Computed values

| Formula | Space group | Functional | Remark | Result |
|---|---|---|---|---|
| IrMoV2Zr2 | Cmcm | DFT (r2SCAN) | - | unit cell volume (24 atoms) 405.5 Å³ |
| Zn2SiO4 (zinc orthosilicate) | I-42m | LDA+U | - | unit cell volume (14 atoms) 155.4 Å³ |
| Cr2FeNaO8 | C2/m | r2SCAN+U | - | unit cell volume (24 atoms) 320.9 Å³ |
| α-dysprosium sesquisulfide | - | revTPSS | - | unit cell volume 424.8 Å³; number of formula units Z 4 |
| NbNiSe3 | C2/m | r2SCAN+rVV10 | - | unit cell volume (Z = 4) 431.8 Å³ |
| Al2FeMg | Cmcm | DFT (r2SCAN) | - | unit cell volume 258.4 Å³; number of formula units Z 4; volume per atom 16.15 Å³ |
| VInP2Br2 | P-6m2 | PBE+D3(BJ) | - | unit cell volume 136.8 Å³; number of atoms in the cell 6 |
| ZnNi4Y2Si3 | P-4m2 | DFT (r2SCAN) | - | unit cell volume 149.4 Å³; number of atoms in the cell 10 |
| Mo2NbTaSe8 | Pmm2 | GFN1-xTB (tight binding) | doubtful: it relaxed to a cell whose proportions differ from the given one's by over 8% | unit cell volume (12 atoms) 228.4 Å³ |
| zincblende aluminium arsenide | - | MACE-MPA-0 (machine-learned potential) | - | unit cell volume (8 atoms) 187.0 Å³ |
| Rb2Na4Ag2SO3 | Pm | DFT (LDA) | - | unit cell volume 238.1 Å³; number of atoms in the cell 12; volume per atom 19.84 Å³ |
| Ag2K3CsAs2 | Pm | hybrid DFT (HSE06) | - | unit cell volume 259.7 Å³; number of atoms in the cell 8 |